crystal & space group & functional & formation energy [eV atom⁻¹] \\
\hline
SrCr2NiF8 & Cmmm & PBEsol & -2.40 \\
Li2Ba4(O2)5 & P21/c & r2SCAN & -1.90 \\
La2InO2 & I4/mmm, tetragonal & r2SCAN & -2.66 \\
MgIn2S4 & Imma, orthorhombic & PBE & -0.82 \\